crystal; space group; theory; result
Ba1 P1 Pd1; No. 198; r2SCAN meta-GGA; "unit cell volume 287.6 Å³; number of formula units Z 4"
O4 Si1 Zr1; No. 26; DFT (PBEsol); unit cell volume (Z = 2) 205.7 Å³
ZnGeN2; R-3m; DFT-LDA; "unit cell volume (hexagonal axes) 110.4 Å³; number of atoms in the cell 12"
Ag2 Mn1 O6 Te1; No. 146; r2SCAN+U; unit cell volume (hexagonal axes, Z = 3) 382.5 Å³
Nb1 O5 Ta3; No. 8; DFT (PBEsol); unit cell volume (18 atoms) 207.9 Å³
Cs2Se; Fm-3m; DFT (PBEsol); unit cell volume (12 atoms) 572.3 Å³
Ge2 Po1; No. 63; r2SCAN+D4; "unit cell volume 346.9 Å³; number of formula units Z 4; volume per atom 28.91 Å³"
ordered GaAs0.25Sb0.75; No. 121; r2SCAN meta-GGA; unit cell volume (16 atoms) 434.4 Å³
Li4 O8 Ti3; No. 5; r2SCAN meta-GGA; "unit cell volume 282.0 Å³; number of formula units Z 2"
Mo1 S2 Se2 W1; No. 187; DFT-LDA; "unit cell volume 108.8 Å³; number of formula units Z 1"
Ni1 Si1 Ta2; No. 38; r2SCAN meta-GGA; "unit cell volume (8 atoms) 117.8 Å³; volume per atom 14.72 Å³"
Cu1 La2; No. 164; HSE06 hybrid DFT; "unit cell volume 92.45 Å³; number of atoms in the cell 3; volume per atom 30.82 Å³"
Li3 O4 Ta1; No. 12; r2SCAN meta-GGA; "unit cell volume (Z = 4) 294.1 Å³; volume per atom 9.190 Å³"
alpha-Ta; -; WC; "unit cell volume 35.41 Å³; number of atoms in the cell 2"
Al2 As3 In2 N1; No. 115; PET-OMat-S+D3(BJ) (machine-learned potential); "unit cell volume 176.5 Å³; number of formula units Z 1"
Li5 S10 Sc2 Zr3; No. 156; r2SCAN meta-GGA; "unit cell volume 365.0 Å³; number of formula units Z 1"
Ti2NiAu; P4mm; DFT (PBEsol); unit cell volume (4 atoms) 59.02 Å³
Mg1 Rh2; No. 194; PET-OMAD-S (machine-learned potential); "unit cell volume 186.0 Å³; number of formula units Z 4; volume per atom 15.50 Å³"
Ni3Fe; R-3m; EAM (force field); unit cell volume (hexagonal axes, 12 atoms) 128.8 Å³
O12 Sc4 Zr3; No. 146; DFT (PBE); "unit cell volume (hexagonal axes) 676.0 Å³; number of formula units Z 3"
Bi1 O5 Rh1 Zn2; No. 8; r2SCAN+rVV10; "unit cell volume 1729 Å³; number of atoms in the cell 144"
Ba1 Ni1 Sb1 Sn1; No. 63; MACE-MPA-0 (machine-learned potential); unit cell volume (16 atoms) 424.7 Å³
Si4GeC3; P-43m; r2SCAN meta-GGA; unit cell volume (8 atoms) 101.6 Å³
Bi1 Br2 Eu1 O2; No. 99; r2SCAN+rVV10; "unit cell volume 122.5 Å³; number of formula units Z 1; volume per atom 20.42 Å³"
Ge1 O4 Ru1; No. 65; r2SCAN meta-GGA; "unit cell volume 120.2 Å³; number of formula units Z 2"
Br1 Cl5 Ru2; No. 59; r2SCAN+rVV10; "unit cell volume 367.2 Å³; number of formula units Z 2"
Ba2 Ca1 O6 W1; No. 87; SCAN; unit cell volume (Z = 2) 295.8 Å³
Cd2 Mg2 S3 Se1; No. 156; DFT (PBEsol); "unit cell volume 195.9 Å³; number of formula units Z 1; volume per atom 24.49 Å³"
Cu1 P2; No. 14; r2SCAN meta-GGA; "unit cell volume (12 atoms) 191.5 Å³; volume per atom 15.96 Å³"
F10 Pb3 Zr1; No. 63; PBE0; unit cell volume (Z = 4) 822.6 Å³
Al3 Ru1 Sc3 Sn2; No. 189; MACE-MPA-0 (machine-learned potential); "unit cell volume (9 atoms) 176.7 Å³; volume per atom 19.64 Å³"
AgAuSbTe3; P21/m; r2SCAN+rVV10; unit cell volume (12 atoms) 329.6 Å³